Simulation summary

## In(101)/tetragonal zirconia-type ZrO2(101) stack
r2SCAN+rVV10 results
interfacial separation: 2.44 Å

## Re(0001)/LaInO3(001) stack
r2SCAN+rVV10 results
interfacial separation: 1.19 Å